At the HSE06 level, titanium aluminide [Pnma] (remark: doubtful: it includes the strain energy of another functional's geometry) shows an E − E(P4/mmm) of 26.22 meV per atom.